Calculated properties

As measured, undoped Si3N4 (amorphous) has a band gap of 5.0 eV (stoichiometric). When Bi substituting for Si in β-Si3N4 (P63/m) (1 in 12) is calculated with r2SCAN0, the theoretical largest energy gap near the Fermi level is 2.280 eV and the theoretical energy of the lowest unoccupied state relative to the highest occupied state is 0.000 eV.